Simulation summary

With DFT-HSE06, we obtain for monoclinic La4Cu3MoO12 (space group P2_1/m) a computed energy gap of 3.00 eV.

When unstrained As (amorphous) is measured, the band gap is 1.18 eV (300 K). Calculations on gray As (space group R-3m) (-3% uniaxial strain along [11-20], other dimensions held) with HSE06+D3(BJ) yield a computed energy gap of 0.00 eV.

Experiment gives ZnSe (P63mc) a band gap of 2.83 eV (wurtzite). With r2SCANh, we obtain for wurtzite ZnSe (space group P63mc) a computed energy gap of 2.45 eV.

With DFT-HSE06, we obtain for tetragonal BaMnSn (space group P4/nmm) a computed energy gap of 0.00 eV.

As measured, Cs2Cd3Te4 (Ibam) has a band gap of 2.45 eV (single crystal, direct, undoped). Calculations on orthorhombic Cs2Cd3Te4 (space group Ibam) with r2SCAN+rVV10 yield a computed energy gap of 2.15 eV.

With DFT-HSE06, we obtain for monoclinic KLiMg3O4 (space group Cm) a computed energy gap of 5.04 eV.

Calculations on SrIr2Ga3 (space group Cmcm) with DFT-r2SCAN yield a computed energy gap of 0.00 eV.

With DFT-r2SCAN, we obtain for Ag13Ga2 (space group P-1) a computed energy gap of 0.00 eV.

Calculations on tetragonal Ca2CuAgMnO2S2 (space group I-4m2) with DFT-HSE06 yield a computed energy gap of 0.00 eV.

With G0W0 with spin-orbit coupling, we obtain for triclinic HgTaF6 (space group P-1) a computed energy gap of 6.53 eV.

With r2SCAN+rVV10, we obtain for orthorhombic TlO(OH) (space group Pmn2_1) a computed energy gap of 0.41 eV.

Calculations on AgBr2Cl5 (space group P1) with DFT-HSE06 yield a computed energy gap of 2.54 eV.

With HSE12s, we obtain for cubic LiAlGe (space group F-43m) a computed energy gap of 0.37 eV.

Calculations on UFeSi (space group Pnma) (no spin) with DFT-r2SCAN yield a computed energy gap of 0.00 eV.

With MS-PBEl, we obtain for TiTa3Si2 (space group Fmm2) (+1% biaxial strain in the (001) plane) a computed energy gap of 0.00 eV.

Calculations on monoclinic GaInAl2N4 (space group C2/m) with DFT (LDA) yield a computed energy gap of 1.90 eV.